Computed values

We ran r2SCAN on Ca3Y2SiS4 (#12) and found that its conventional cell volume is 470.4 Å³ and its number of atoms in the cell is 20.
When Ta2WB2 (#127) is calculated with r2SCAN, the unit cell volume (Z = 2) is 121.6 Å³ and the volume per atom is 12.16 Å³.
We ran r2SCAN on CuRu2O6 (P321) and found that its unit cell volume is 269.7 Å³ and its number of formula units Z is 3.
When FeNiP (#189) is calculated with r2SCAN, the cell volume V (Z = 3) is 98.37 Å³.
We ran PET-OMat-S (machine-learned potential) on ordered GaSb0.25As0.75 (#215) and found that its unit cell volume (8 atoms) is 202.8 Å³.
We ran LDA on Ti6Al2O (#225) and found that its volume of the unit cell (Z = 4) is 514.2 Å³.
We ran TPSS on IrInBi (#216) and found that its conventional cell volume is 280.3 Å³ and its number of atoms in the cell is 12.
We ran HSE06 on YN (#194) and found that its unit cell volume (4 atoms) is 59.40 Å³.
We ran rigid-ion Morse (force field) on BaCaTi2O6 (#25) (remark: doubtful) and found that its unit cell volume is 121.1 Å³ and its number of formula units Z is 1.
We ran r2SCAN on Zr2RuAl3 (#194) and found that its unit cell volume (12 atoms) is 205.2 Å³.
When Pt3In (R-3m) is calculated with PET-OMAD-S (machine-learned potential), the volume of the unit cell (hexagonal axes, Z = 3) is 190.8 Å³ and the volume per atom is 15.90 Å³.
When AgAl3Bi2Se2 (P-4m2) is calculated with r²SCAN+D4, the volume of the unit cell (Z = 1) is 223.5 Å³.
When TaVSe5 (#6) is calculated with PBE+D3(BJ), the unit cell volume (7 atoms) is 192.5 Å³.
We ran r2SCAN on D03-ordered Fe3Al and found that its conventional cell volume is 193.6 Å³ and its number of atoms in the cell is 16.
When MgCdHgSe3 (P3m1) is calculated with r2SCAN, the unit-cell volume (Z = 1) is 169.6 Å³ and the volume per atom is 28.26 Å³.
We ran r²SCAN-L on AgAu2In (#123) and found that its conventional cell volume is 75.96 Å³ and its number of formula units Z is 1.
We ran LDA on MgHg4Se2Te3 (R3m) and found that its unit-cell volume (hexagonal axes) is 940.9 Å³ and its number of formula units Z is 3.
We ran HSE06 on Na2MoO4 (Fd-3m) and found that its unit cell volume (Z = 8) is 758.2 Å³ and its volume per atom is 13.54 Å³.
We ran r2SCAN on MgHg2Se2Te (#36) and found that its volume of the unit cell (Z = 4) is 726.7 Å³.
When ordered KBeAs0.5P0.5 (#187) is calculated with PET-MAD-S 1.6 (machine-learned potential), the unit-cell volume (6 atoms) is 130.1 Å³.
We ran r2SCAN on Ba2SrNdRu2Ta2O12 (#134) and found that its unit-cell volume (Z = 2) is 520.0 Å³ and its volume per atom is 13.00 Å³.
When ZnSO4 (#82) is calculated with LDA, the cell volume V is 169.7 Å³ and the number of atoms in the cell is 12.
When CaCu3Ni4O12 (#204) is calculated with r²SCAN+U, the unit cell volume is 367.6 Å³, the number of formula units Z is 2 and the volume per atom is 9.190 Å³.
We ran MS0 on Li2RaTiSe4 (I-42m) and found that its unit cell volume is 435.3 Å³, its number of atoms in the cell is 16 and its volume per atom is 27.21 Å³.
We ran PBEsol on normal spinel NiAl2O4 and found that its cell volume is 526.6 Å³ and its number of atoms in the cell is 56.
When NaBeP (#187) is calculated with ωB97X, the cell volume is 52.79 Å³, the number of formula units Z is 1 and the volume per atom is 17.60 Å³.
When BaPbTiSe4 (#11) is calculated with PBEsol, the cell volume V is 404.2 Å³ and the number of formula units Z is 2.
When Zn2HfSnO6 (#146) is calculated with MACE-MPA-0 (machine-learned potential), the unit cell volume (hexagonal axes) is 357.4 Å³, the number of formula units Z is 3 and the volume per atom is 11.91 Å³.
When BaSrZr2O6 (Pmm2) is calculated with PBEsol, the unit cell volume (10 atoms) is 144.0 Å³.
We ran r2SCAN on CaPtSiO5 (P212121) and found that its unit-cell volume (32 atoms) is 388.5 Å³.
We ran LDA on NiCu3 (#123) and found that its unit cell volume (Z = 1) is 42.76 Å³.
We ran r²SCAN+rVV10 on ScZrCoNi2ZnSb3 (#156) and found that its unit cell volume is 162.5 Å³, its number of formula units Z is 1 and its volume per atom is 18.06 Å³.